formula; space group; method; distance to the convex hull [meV/atom]; cohesive energy of the solid [eV/atom]; volumetric mass density [g cm⁻³]
C17H12N2O; P-1; r2SCAN+rVV10; 268; 5.33; 1.39